DFT results

## Cr1 Ir1 Ta2 (space group P4/mmm), (001)-plane biaxial strain: -2.4%
DFT-HSE06 results
lowest ω$_{opt}$(Γ) (< 0 if imaginary): 113.0 cm-1

## Cu4 Ru1 Ta1 (space group F-43m)
DFT-r2SCAN results
lowest ω$_{opt}$(Γ) (< 0 if imaginary): 112.0 cm-1

## Pt1 Ta1 (space group Pmma)
PET-OMat-S (machine-learned potential) results
lowest ω$_{opt}$(Γ) (< 0 if imaginary): 62.17 cm-1

## Cd2 Mg1 S2 Te1 (space group P3m1), +4.5% biaxial strain in (0001), no Poisson relaxation
DFT-PBEsol results
lowest ω$_{opt}$(Γ) (< 0 if imaginary): 38.39 cm-1

## N1 Nb1 Ta1 (space group P4/nmm)
MACE-MPA-0 (machine-learned potential) results
lowest ω$_{opt}$(Γ) (< 0 if imaginary): 67.34 cm-1

## Ni2CuMg3 (space group P-3m1)
DFT-r2SCAN results
lowest ω$_{opt}$(Γ) (< 0 if imaginary): 113.3 cm-1

## Ga1 K1 O1 Se1 (space group Pmm2)
DFT (LDA) results
lowest ω$_{opt}$(Γ) (< 0 if imaginary): 58.92 cm-1

## Ir1 V1 (space group Pmma)
DFT-PBEsol results
lowest ω$_{opt}$(Γ) (< 0 if imaginary): 75.11 cm-1

## Al1 As1 In3 P3 (space group Pmm2)
DFT-PBEsol results
lowest ω$_{opt}$(Γ) (< 0 if imaginary): 61.29 cm-1

## Ti2 Zn1 (space group P6$_3$/mmc)
MACE-MPA-0 (machine-learned potential) results
lowest ω$_{opt}$(Γ) (< 0 if imaginary): 61.83 cm-1

## Ca1 K1 Sb1 (space group P4/nmm)
PET-MAD-S 1.6 (machine-learned potential) results
lowest ω$_{opt}$(Γ) (< 0 if imaginary): 58.20 cm-1

## Pt1 Te1 Y2 (space group R-3m)
DFT-HSE06 results
lowest ω$_{opt}$(Γ) (< 0 if imaginary): 87.98 cm-1

## CsKScBiS4 (space group P2/m)
DFT-PBEsol results
lowest ω$_{opt}$(Γ) (< 0 if imaginary): 49.26 cm-1
average high-frequency dielectric constant: 6.828
mean long-wavelength refractive index: 2.613

## Cd1 Hg2 Te5 Zn2 (space group R3m), same cell size and shape as MgHg$_2$Zn$_2$Te$_5$
DFT-r2SCAN results
lowest ω$_{opt}$(Γ) (< 0 if imaginary): 17.62 cm-1

## Ca1 Sb2 Zr1 (space group R3m)
MACE-MPA-0 (machine-learned potential) results
lowest ω$_{opt}$(Γ) (< 0 if imaginary): 98.49 cm-1

## Bi1 Cs1 F6 Zn1 (space group P312)
DFT-HSE06 results
lowest ω$_{opt}$(Γ) (< 0 if imaginary): -38.24 cm-1

## Rb1 S2 Y1 (space group R3m)
DFT-r2SCAN results
lowest ω$_{opt}$(Γ) (< 0 if imaginary): 72.16 cm-1
isotropic average of the lattice thermal conductivity tensor at 300 K: 4.309 W/(m·K)
lattice thermal conductivity perpendicular to the c axis at 300 K: 5.231 W/(m·K)
lattice thermal conductivity in the c direction at 300 K: 2.466 W/(m·K)
mean phonon thermal conductivity κ$_{ph}$ at 300 K, excluding phonon-isotope scattering: 4.348 W/(m·K)

## Fe1 V4 W3 (space group Im-3m)
DFT-HSE06 results
lowest ω$_{opt}$(Γ) (< 0 if imaginary): 122.3 cm-1

## Al1 As1 Hf4 N2 (space group P-6m2)
PET-MAD-S 1.6 (machine-learned potential) results
lowest ω$_{opt}$(Γ) (< 0 if imaginary): 71.37 cm-1

## zinc-blende InSb, uniaxial [110] strain of +3.6%
GAM results
lowest ω$_{opt}$(Γ) (< 0 if imaginary): 144.7 cm-1

## H6 Lu1 Os1 (space group R-3m)
MACE-MPA-0 (machine-learned potential) results
lowest ω$_{opt}$(Γ) (< 0 if imaginary): -606.6 cm-1

## Mo1 P2 Ti1 (space group P-3m1)
DFT-HSE06 results
lowest ω$_{opt}$(Γ) (< 0 if imaginary): 229.9 cm-1

## H4 Te1 Y2 (space group R-3m)
DFT-r2SCAN results
lowest ω$_{opt}$(Γ) (< 0 if imaginary): 107.4 cm-1

## Pd2GaSi (space group P4/mmm)
DFT-PBEsol results
lowest ω$_{opt}$(Γ) (< 0 if imaginary): 70.56 cm-1
phonon-limited basal-plane resistivity at 300 K: 17.44 μΩ-cm
c-axis resistivity due to electron-phonon scattering at 300 K: 19.77 μΩ-cm
electron-phonon coupling constant λ: 0.617
mean free path of electrons at 300 K: 5.947 nm

## Bi1 In1 S6 Sb2 (space group R3m)
r2SCAN+D3(BJ) results
lowest ω$_{opt}$(Γ) (< 0 if imaginary): 18.42 cm-1

## Ag6 Ca3 Ga2 Sr1 (space group R3m)
DFT-PBEsol results
lowest ω$_{opt}$(Γ) (< 0 if imaginary): 55.99 cm-1

## NbTi2InB (space group P4/mmm)
HISS results
lowest ω$_{opt}$(Γ) (< 0 if imaginary): 136.4 cm-1

## H3 Li3 P2 (space group Pm)
DFT-r2SCAN results
lowest ω$_{opt}$(Γ) (< 0 if imaginary): -202.9 cm-1
average high-frequency dielectric constant: 4.118
mean long-wavelength refractive index: 2.029

## Cu2 Nb1 (space group I4/mmm)
DFT-r2SCAN results
lowest ω$_{opt}$(Γ) (< 0 if imaginary): 156.4 cm-1

## ScAl4P3Se3 (space group Pmm2)
DFT-PBEsol results
lowest ω$_{opt}$(Γ) (< 0 if imaginary): 39.10 cm-1

## Al1 Ga1 N4 Sc2 (space group C2/m), (001)-plane biaxial strain: -1.2%
DFT-r2SCAN results
lowest ω$_{opt}$(Γ) (< 0 if imaginary): 160.6 cm-1
average high-frequency dielectric constant: 7.511
mean long-wavelength refractive index: 2.741

## Cl6 Li2 Rb1 Y1 (space group R-3), 6 GPa
SG4 results
lowest ω$_{opt}$(Γ) (< 0 if imaginary): 51.04 cm-1
average high-frequency dielectric constant: 2.946
mean long-wavelength refractive index: 1.716
signed birefringence (n$_ε$ − n$_ω$): -0.096